First-principles data

formula, symmetry, functional, remark, highest Γ-point phonon frequency [cm-1]
cubic Pd₃Se₄, "Fd3̄m, No. 227", HSE12s, without LO-TO splitting, 253